Simulation summary

Al2BiO6Y (R32) by MACE-MPA-0 (machine-learned potential) -> cell volume V (hexagonal axes, 30 atoms) 325.3 Å³
AlAs3Sc2 (P-6m2) by PET-OMat-S (machine-learned potential) -> unit-cell volume 122.6 Å³, number of atoms in the cell 6, volume per atom 20.44 Å³
MnCo2Sn (Fm-3m) by r2SCAN meta-GGA -> unit cell volume 210.8 Å³, number of atoms in the cell 16
KS2Y (R-3m) by r²SCAN+rVV10 -> unit cell volume (hexagonal axes) 305.9 Å³, number of atoms in the cell 12